Simulation summary

UTiF₇ [P2₁] by r2SCAN+U => electron DOS effective mass 24 m_e, CB effective density of states at 300 K 2.9e+21 per cm³, ΔE to next CB (same spin) 0.00 eV, energy separation to the opposite-spin conduction band minimum 0.90 eV, hole effective mass 11 m_e, effective hole mass for density of states calculations 11 m_e
RbNaBeBr₄ [P2₁/m] by r2SCAN+rVV10 => electron DOS effective mass 0.34 m_e, CB effective density of states at 300 K 5.1e+18 per cm³, gap to the next-higher conduction band 1.31 eV, hole effective mass 2.5 m_e, effective hole mass for density of states calculations 3.5 m_e, effective density of states at the valence band edge at 300 K 1.7e+20 per cm³
Ba₃BiI₃ [Pm3̄m] by r2SCAN+rVV10 => electron DOS effective mass 1.1 m_e, CB effective density of states at 300 K 2.8e+19 per cm³, gap to the next-higher conduction band 0.00 eV, hole effective mass 0.39 m_e, effective hole mass for density of states calculations 0.78 m_e, effective density of states at the valence band edge at 300 K 1.7e+19 per cm³
Ca₆PbO₈ [Fm3̄m] by r²SCAN => electron DOS effective mass 0.44 m_e, CB effective density of states at 300 K 7.4e+18 per cm³, gap to the next-higher conduction band 2.35 eV, hole effective mass 2.7 m_e, effective hole mass for density of states calculations 6.3 m_e, effective density of states at the valence band edge at 300 K 4e+20 per cm³
Fr₂RbScI₆ [Fm3̄m] by r2SCAN+rVV10 => electron DOS effective mass 6.5 m_e, CB effective density of states at 300 K 4.2e+20 per cm³, gap to the next-higher conduction band 0.00 eV, hole effective mass 1.7 m_e, effective hole mass for density of states calculations 6.5 m_e, effective density of states at the valence band edge at 300 K 4.1e+20 per cm³
C₆H₄CsNO₃ [P2₁/c] by r2SCAN+rVV10 => electron DOS effective mass 5.3 m_e, CB effective density of states at 300 K 3e+20 per cm³, gap to the next-higher conduction band 0.00 eV, hole effective mass 15 m_e, effective hole mass for density of states calculations 16 m_e, effective density of states at the valence band edge at 300 K 1.6e+21 per cm³
KNd₃Te₈ [P2₁/c] by r2SCAN+rVV10 => electron DOS effective mass 0.71 m_e, CB effective density of states at 300 K 1.5e+19 per cm³, gap to the next-higher conduction band 0.00 eV, hole effective mass 0.31 m_e, effective hole mass for density of states calculations 2.2 m_e, effective density of states at the valence band edge at 300 K 8.4e+19 per cm³
Na₂CoH₂F₈ [C2/m] by r2SCAN+U => electron DOS effective mass 18 m_e, CB effective density of states at 300 K 2e+21 per cm³, ΔE to next CB (same spin) 0.70 eV, energy separation to the opposite-spin conduction band minimum 0.54 eV, hole effective mass 12 m_e, effective hole mass for density of states calculations 9.3 m_e
Y₃VO₅(OH)₃ [P2₁/m] by r2SCAN+U => electron DOS effective mass 3.8 m_e, CB effective density of states at 300 K 1.8e+20 per cm³, ΔE to next CB (same spin) 0.00 eV, energy separation to the opposite-spin conduction band minimum 0.67 eV, hole effective mass 17 m_e, effective hole mass for density of states calculations 13 m_e
RbSr(BH₄)₃ [Pna2₁] by r²SCAN => electron DOS effective mass 0.92 m_e, CB effective density of states at 300 K 2.2e+19 per cm³, gap to the next-higher conduction band 0.08 eV, hole effective mass 5.2 m_e, effective hole mass for density of states calculations 11 m_e, effective density of states at the valence band edge at 300 K 8.7e+20 per cm³
KTlPb₂Cl₈ [P2/m] by r2SCAN+rVV10 => electron DOS effective mass 3.5 m_e, CB effective density of states at 300 K 1.7e+20 per cm³, gap to the next-higher conduction band 2.15 eV, hole effective mass 1.1 m_e, effective hole mass for density of states calculations 1.3 m_e, effective density of states at the valence band edge at 300 K 3.9e+19 per cm³
Ca2Fe2O5 [Fmmm] by r2SCAN+U => electron DOS effective mass 3.4 m_e, CB effective density of states at 300 K 1.6e+20 per cm³, ΔE to next CB (same spin) 0.00 eV, hole effective mass 0.77 m_e, effective hole mass for density of states calculations 2.9 m_e, effective density of states at the valence band edge at 300 K 1.3e+20 per cm³
CaCuScTe₃ [P2₁/m] by r2SCAN+rVV10 => electron DOS effective mass 0.86 m_e, CB effective density of states at 300 K 2e+19 per cm³, gap to the next-higher conduction band 0.26 eV, hole effective mass 0.46 m_e, effective hole mass for density of states calculations 0.80 m_e, effective density of states at the valence band edge at 300 K 1.8e+19 per cm³
CaMnOSe [Pca2₁] by r²SCAN => electron DOS effective mass 0.44 m_e, CB effective density of states at 300 K 7.3e+18 per cm³, ΔE to next CB (same spin) 0.04 eV, hole effective mass 4.5 m_e, effective hole mass for density of states calculations 4.5 m_e, effective density of states at the valence band edge at 300 K 2.4e+20 per cm³
LiCeZnAs2 [P3m1] by r²SCAN => electron DOS effective mass 1.6 m_e, CB effective density of states at 300 K 5.2e+19 per cm³, ΔE to next CB (same spin) 0.00 eV, effective hole mass for density of states calculations 22 m_e, effective density of states at the valence band edge at 300 K 2.7e+21 per cm³, ΔE to next VB (same spin) 0.00 eV
ScTaNbO₆ [P4₂nm] by r²SCAN => electron DOS effective mass 3.9 m_e, CB effective density of states at 300 K 1.9e+20 per cm³, ΔE to next CB (same spin) 0.00 eV, hole effective mass 7.6 m_e, effective hole mass for density of states calculations 12 m_e, effective density of states at the valence band edge at 300 K 1e+21 per cm³